* cubic In₅AgS₈: r²SCAN with spin–orbit coupling (remark: The undoped crystal's own electrons and holes change the coefficient by 10 μV/K or more up to 10¹⁹ per cm³ at 600 K and up to 10²⁰ at 900 K, and the second set's often at heavier doping and lower temperature too. Those values, of which some even have their sign reversed, hang on the gap, and on giving electrons and holes the same relaxation time. r2SCAN usually makes a gap too narrow. HSE06 gives these bands a gap of 0.95 eV) undoped Seebeck coefficient (300 K) -535 μV/K, undoped Seebeck coefficient (600 K) -250 μV/K, undoped Seebeck coefficient (900 K) -171 μV/K
* zinc-blende MgSe in F-43m, at 1 GPa: PBEsol volume 25.6 Å³ per atom
* Li2CuPO4 in Pmn21: derived from HSE06, and from the study of self-trapping (r²SCAN, with the carrier's self-interaction removed), with any spin-orbit correction calculated band gap, with any spin-orbit shift, less the depth of the self-trapped hole's level 2.02 eV
* tetragonal Mo₂LaSi₂C in P4/mmm, tetragonal: HSE06 density of states within about 0.2 eV of the Fermi level 0.343 states/eV per atom, shear modulus (Hill average) 116.8 GPa, Young's modulus (Hill average) 289.1 GPa, elastic constant C11 416.5 GPa, elastic constant C12 101.5 GPa, elastic constant C13 80.62 GPa
* rhombohedral Ru₂SrO₈ in R3̄, rhombohedral, (0001) facet, outermost layer O, subsurface 3 O: r2SCAN moment within spheres of topmost atoms (Ru) 0.45 μB
* tetragonal Al₄C₂SeS in I4̄, tetragonal, p-type carriers: r²SCAN with spin–orbit coupling highest power factor over relaxation time (with a coefficient of at least 100 microvolt per K, 300 K) 25 ×10¹⁰ W/(m K² s)
* rhombohedral Tl₃SbSe₃ in R3m, rhombohedral: PET-OMAD-S (machine-learned potential) lowest optical phonon at the zone centre (negative if imaginary) 28.29 cm⁻¹
* Cs3Sr2NpO6 in C2/m: r²SCAN+U sizes of spin moments (with spin-orbit coupling, Np) 1.73 μB, net spin moment (with spin-orbit coupling) 1.88 μB per formula unit
* monoclinic C₂H₉Cl₂NNiO₄ in P2₁, monoclinic: r²SCAN+U+rVV10 field gradient Vzz (N) 1.84 ×10²¹ V/m², field gradient's asymmetry (N) 0.28, quadrupole coupling size (N) 0.907 MHz, highest NQR line (N) 0.745 MHz, field gradient Vzz (Ni) 3.29 ×10²¹ V/m², field gradient's asymmetry (Ni) 0.11
* Ca2YMg2 in Cmmm: r2SCAN density 2.20 g/cm³
* rhombohedral Cr₃ScMg₂Se₈ in R3̄m, rhombohedral: r2SCAN shear modulus 26.4 GPa, Young's modulus 70.1 GPa, Poisson ratio 0.33, density 4.60 g/cm³, hydrostatic bulk modulus 68.0 GPa, universal anisotropy index 0.75
* tetragonal InRh₅Ca₂Ge₂ in P4/mbm, tetragonal: r2SCAN plasma frequency 3.51 eV, rms Fermi velocity 4.72 ×10⁵ m/s, resistivity times mean free path 19.7 ×10⁻¹⁶ Ω m², lowest plasma frequency 2.29 eV, highest plasma frequency 5.14 eV, resistivity times mean free path along best axis 9.23 ×10⁻¹⁶ Ω m²
* trigonal Ga₂Mn₂Se₅ in P3̄m1, trigonal: PBEsol+DMFT (remark: not the ground state) largest lasting moment of a d shell in the paramagnet 4.488 μB, largest instantaneous moment of a d shell 4.531 μB
* tetragonal ordered Cd₀.₅Zn₀.₅Te in P4̄m2, tetragonal: r²SCAN+rVV10 electron mass (in the ab plane) 0.11 m_e, electron mass (along c) 0.12 m_e
* Ag2HgSiS4 in I-42m: r2SCAN refractive indices for light polarised (across c) 2.663, refractive indices for light polarised (along c) 2.545
* orthorhombic PdCaGe in Pnma, orthorhombic: r2SCAN interband ε2 (3 eV) 11, interband ε2 (5 eV) 7.0
* orthorhombic AcLaS₃ in Pnma, orthorhombic: r²SCAN+rVV10 electrons per atom (filled shells, S 3p) 4.7, band centre from the valence band top (filled shells, S 3p) -1.72 eV
* PtInGa4 in P21/m: r2SCAN states at the Fermi level per eV per atom of its element (Pt 5d) 0.17, states at the Fermi level per eV per atom of its element (In 5s) 0.10, states at the Fermi level per eV per atom of its element (In 5p) 0.21, states at the Fermi level per eV per atom of its element (Ga 4s) 0.079, states at the Fermi level per eV per atom of its element (Ga 4p) 0.23
* rhombohedral Ga₂NaKCl₈ in R3̄, rhombohedral: r²SCAN+rVV10 mean electron mass 0.58 electron masses
* rhombohedral PuPa₃Cs₂O₁₂ in R3̄m, rhombohedral: r2SCAN elastic constant (C11) 126 GPa, elastic constant (C12) 46.8 GPa, elastic constant (C13) 33.9 GPa, elastic constant (C33) 152 GPa, elastic constant (C44) 31.6 GPa, elastic constant (C14) 4.6 GPa
* NaCo2(SeO4)2(OH)·H2O in Cm: r²SCAN+U energy above hull 0.0 meV/atom, density 3.94 g/cm³
* triclinic C₁₆H₁₅F₃N₂S in P1̄, triclinic: r²SCAN+rVV10 electrons per atom (filled shells, C 2p) 2.7, band centre from the valence band top (filled shells, C 2p) -4.99 eV, electrons per atom (filled shells, H 1s) 0.7, band centre from the valence band top (filled shells, H 1s) -5.85 eV, electrons per atom (filled shells, N 2p) 3.7, band centre from the valence band top (filled shells, N 2p) -5.89 eV
* monoclinic Cu₃Y₃Si in C2/m, monoclinic: r2SCAN width of hyperbolic range 0.00 eV, mean interband ε2 from 800 to 2500 nm 36
* BaAl2Sb2O7 in R32, gap: HSE06, wavelength: 589, thickness: 500: an independent-particle absorption spectrum (r²SCAN, shifted to HSE06's gap) calculated height of the onset of absorption above the band gap 0.29 eV, refractive index at 589 nm 1.85, birefringence at 589 nm 0.101
* rhombohedral TaSe₂H in R3m, rhombohedral, atomically thin sheet, 2 monolayers: HSE06+D3 cleavage energy 0.33 J/m²
* tetragonal RuNb₃ in P4/mmm, tetragonal: r2SCAN colour CIELAB (L*) 87, colour CIELAB (a*) -2, colour CIELAB (b*) 6, colour CIELAB (C*) 6
* cubic VFeF₆ in Fm3̄m, cubic, fixed FeNbF₆ cell: HLE17 calculated band gap 0.00 eV
* Li2In5 in C2/m, (201) surface: r2SCAN surface energy 0.48 J/m²
* quartz (SiO₂) in P3₂21, trigonal, oxygen vacancy defect complexed with fluorine replacing oxygen: HSE06 (remark: the host may rearrange around F_O(0)) binding energy (positive if they attract) (between neutral defects) 0.67 eV
* monoclinic Pt₅Co in C2/m, monoclinic: r2SCAN elastic constant (C46) 11.1 GPa
* rhombohedral AlAgRu₄Mo₂ in R3̄m, rhombohedral, fixed Mo₂Ru₄CuAl cell: r2SCAN density of states within about 0.2 eV of the Fermi level 0.287 states/eV per atom
* Si2Te3 in P-31m: r²SCAN+rVV10 bulk modulus 17 GPa